Calculated properties

## BrCl5K2 (C2/m, No. 12)
r²SCAN results
r2SCAN electronic dielectric constant: 3.24

## arsenolite (As4O6) (Fd-3m, No. 227)
r²SCAN results
r2SCAN electronic dielectric constant: 3.20

## defect chalcopyrite Al2CdS4
r²SCAN results
r2SCAN electronic dielectric constant: 4.62

## Ba2SmTaO6 (C2/m)
r²SCAN results
r2SCAN electronic dielectric constant: 4.31

## CaCs2O4Si (Pnma, No. 62)
r²SCAN results
r2SCAN electronic dielectric constant: 2.93

## zinc-blende ClCu
r²SCAN results
r2SCAN electronic dielectric constant: 4.50
lab value: electronic permittivity = 3.7

## Ca4Cu3P5Zn2 (P6_3/mmc, No. 194)
r²SCAN results
r2SCAN electronic dielectric constant: 10.81

## Mg9Se8I2 (R-3m)
r²SCAN results
r2SCAN electronic dielectric constant: 5.39

## Cs2NaYH6 (Fm-3m)
r²SCAN results
r2SCAN electronic dielectric constant: 3.24

## AlH4Li (I-4, No. 82)
r²SCAN results
r2SCAN electronic dielectric constant: 2.23

## LiLuN2Zn (P3m1, No. 156)
r²SCAN results
r2SCAN electronic dielectric constant: 6.92

## Cs3Mo2O8Tl (P-3m1, No. 164)
r²SCAN results
r2SCAN electronic dielectric constant: 2.98

## BaCaGe (Pnma, No. 62)
r²SCAN results
r2SCAN electronic dielectric constant: 14.27

## Na2ZnGeS4 (I-4)
r²SCAN results
r2SCAN electronic dielectric constant: 4.32

## CdIn2Se4 (P-42m, No. 111)
r²SCAN results
r2SCAN electronic dielectric constant: 6.69

## Ag7ZrF15 (Cm)
r²SCAN results
r2SCAN electronic dielectric constant: 6.27

## AuI4O12Rb (C2, No. 5)
r²SCAN results
r2SCAN electronic dielectric constant: 3.90

## BrCuSe2 (P2_1/c, No. 14)
r²SCAN results
r2SCAN electronic dielectric constant: 8.10

## CsH2O4P (Fdd2, No. 43)
r²SCAN results
r2SCAN electronic dielectric constant: 2.34

## F2Hg (Fm-3m, No. 225)
r²SCAN results
r2SCAN electronic dielectric constant: 3.39

## CsMgP (P4/nmm)
r²SCAN results
r2SCAN electronic dielectric constant: 5.90

## Al3BO16P4 (I-4, No. 82)
r²SCAN results
r2SCAN electronic dielectric constant: 2.21

## LuAlB2O6 (C2/c)
r²SCAN results
r2SCAN electronic dielectric constant: 3.38

## PtSSn (Pca2_1, No. 29)
r²SCAN results
r2SCAN electronic dielectric constant: 16.77

## AgC (P-6m2, No. 187)
r²SCAN results
r2SCAN electronic dielectric constant: 4.77

## CdHg4O5 (C2, No. 5)
r²SCAN results
r2SCAN electronic dielectric constant: 5.53

## TlSbF6 (R-3)
r²SCAN results
r2SCAN electronic dielectric constant: 2.51

## NaS2Sc (Fd-3m, No. 227)
r²SCAN results
r2SCAN electronic dielectric constant: 5.58

## Cs2LiO4V (Cmc2_1, No. 36)
r²SCAN results
r2SCAN electronic dielectric constant: 2.95

## MgH(BH4) (I-4)
r²SCAN results
r2SCAN electronic dielectric constant: 2.33

## matlockite ClFPb
r²SCAN results
r2SCAN electronic dielectric constant: 4.34

## BaO7S2 (C2, No. 5)
r²SCAN results
r2SCAN electronic dielectric constant: 2.40